DFT results

1. Mn6RuIr (P4/m): r2SCAN meta-GGA largest local spin moment inside an integration sphere 3.63 μB, average spin splitting within 1 eV below the valence band maximum 0.137 eV, average spin splitting in the lowest 1 eV of unoccupied states 0.093 eV, maximum spin polarisation of the current 21 %, altermagnetic stabilisation energy, min E_other − min E_AM 2.1 meV per magnetic atom
2. AgSrF4 (C2/m): r2SCAN meta-GGA largest local spin moment inside an integration sphere 0.58 μB
3. Mn2EuO3 (P-3m1): r2SCAN+U largest local spin moment inside an integration sphere 6.57 μB
4. GaIrCoHf (F-43m): r2SCAN meta-GGA largest local spin moment inside an integration sphere 1.47 μB
5. SnU2Tl2Se6 (C2/m): r2SCAN+rVV10 largest local spin moment inside an integration sphere 2.05 μB
6. Sc4C2P (Cmcm): r2SCAN meta-GGA largest local spin moment inside an integration sphere 0.15 μB
7. MnCrP2 (P21/m): r2SCAN meta-GGA largest local spin moment inside an integration sphere 3.20 μB
8. Ga5IrCo4 (P4/mmm): r2SCAN meta-GGA largest local spin moment inside an integration sphere 0.79 μB